rhombohedral CaLa₂CrO₆ [#148]
functional: r²SCAN
remark: another spin order may be lower
net magnetic moment: 2.0 μB/formula unit

tetragonal PdSi₃P₄ [#121]
functional: r²SCAN
net magnetic moment: 0.00 μB/formula unit

trigonal MnNbCl₆ [#163]
functional: r²SCAN
remark: the magnetic order is undecided
net magnetic moment: 6.0 μB/formula unit

trigonal Li₂MnF₆ [#163]
functional: PBEsol+U
remark: another spin order may be lower
net magnetic moment: 3.00 μB/formula unit

rhombohedral HfGeI₆ [#146]
functional: r²SCAN
net magnetic moment: 0.00 μB/formula unit

orthorhombic Ca₅Ga₆O₁₄ [#36]
functional: r²SCAN
net magnetic moment: 0.00 μB/formula unit

Rb4I3Br [R-3m]
functional: r2SCAN+rVV10
net magnetic moment: 0.00 μB/formula unit

orthorhombic Na₂PdO₂ [#36]
functional: HSE06+D3
net magnetic moment: 0.00 μB/formula unit

rhombohedral RuCo₃Ni₃ [#160]
functional: GGA-PBEsol
remark: another spin order may be lower
net magnetic moment: 6.15 μB/formula unit

tetragonal LiBi₂ [#123]
functional: r²SCAN
net magnetic moment: 0.00 μB/formula unit

rhombohedral TiTaN₂ [#166]
functional: r²SCAN
net magnetic moment: 0.00 μB/formula unit

MnPdGe [P-62m]
functional: GGA-PBEsol
net magnetic moment: 3.34 μB/formula unit

triclinic Sb₃Te₇ [#1]
functional: r2SCAN+rVV10
net magnetic moment: 0.00 μB/formula unit

tetragonal Ti₅GeSb₂ [#140]
functional: r²SCAN
net magnetic moment: 0.00 μB/formula unit

monoclinic YbRu₂Ir₂Sb₁₂ [#12]
functional: r²SCAN
net magnetic moment: 0.00 μB/formula unit

tetragonal Mn₄VFeSi₂N₂ [#97]
functional: GGA-PBEsol
remark: doubtful; another spin order may be lower
net magnetic moment: 2.48 μB/formula unit

cubic Li₂NiGa [#216]
functional: r²SCAN
net magnetic moment: 0.00 μB/formula unit

NdAlSi2 [P-3m1]
functional: HSE
remark: another spin order may be lower
net magnetic moment: 3.11 μB/formula unit

orthorhombic SrCaCdSb₂ [#36]
functional: r2SCAN+rVV10
net magnetic moment: 0.00 μB/formula unit

rhombohedral Mn₃Pd₅Sn₂ [#166]
functional: r²SCAN
net magnetic moment: 0.00 μB/formula unit

cubic Zn₄TeSe₃ [#215]
functional: HSEsol
net magnetic moment: 0.00 μB/formula unit

cubic Co₃Si [#225]
functional: WC
net magnetic moment: 3.71 μB/formula unit

Dy11Ni4In9 [Cmmm]
functional: r²SCAN
remark: 4f moments left out
net magnetic moment: 0.00 μB/formula unit

tetragonal Ta₁₉C₂₀ [#83]
functional: r²SCAN
net magnetic moment: 0.00 μB/formula unit